First-principles data

According to DFT-PBE, TeMoO₆ (space group P4mm, No. 99) (remark: doubtful) has a unit cell volume (8 atoms) of 112.2 Å³.
At the PET-OMat-S (machine-learned potential) level, Ta₂Co₃Cu₃ (space group Cm, No. 8) shows a unit cell volume (Z = 2) of 203.1 Å³ and a volume per atom of 12.69 Å³.